First-principles data

We ran DFT-PBEsol on FeCo3Ga4 (space group Im-3m) and found that its bulk modulus is 204 GPa. When C8H20Br4N2Pb (space group P2_1/c) is calculated with r²SCAN+rVV10, the bulk modulus is 14 GPa. When Li3AcSb2 (space group P-3m1) (cell parameters taken from Li3AcBi2) is calculated with DFT-PBEsol, the bulk modulus is 34 GPa. When C2H2N8O3Pb (space group C2/c) is calculated with r²SCAN+rVV10, the bulk modulus is 49 GPa.